Simulation summary

r²SCAN+rVV10 gives rhombohedral C$_{18}$H$_{6}$Ca$_{3}$O$_{12}$ in R$\bar{3}$ a ΔE$_{f}$ of -1.03 eV per atom.
r²SCAN+rVV10 gives monoclinic Cs$_{2}$Cu$_{2}$AuI$_{6}$ in C2/m a ΔE$_{f}$ of -0.71 eV per atom.
DFT (r2SCAN) gives tetragonal Li$_{6}$NI$_{2}$Br in I4/m a ΔE$_{f}$ of -1.09 eV per atom.
DFT (PBEsol) gives monoclinic ordered In$_{1.5}$Ga$_{0.5}$S$_{2}$Te in Cm a ΔE$_{f}$ of -0.41 eV per atom.
DFT (r2SCAN) predicts that Ca6Sb2ON in Fm-3m has a ΔE$_{f}$ of -1.58 eV per atom.
PET-OMAD-S (machine-learned potential) gives orthorhombic TiZr$_{2}$Ru$_{4}$Ge$_{2}$Si$_{2}$ in Immm a ΔE$_{f}$ of -0.71 eV per atom.
revTPSS predicts that trigonal SrRu$_{2}$O$_{6}$ in P$\bar{3}$1m has a ΔE$_{f}$ of -1.39 eV per atom.
DFT (r2SCAN) predicts that orthorhombic TiTaRuAl$_{3}$ in Amm2 has a ΔE$_{f}$ of -0.41 eV per atom.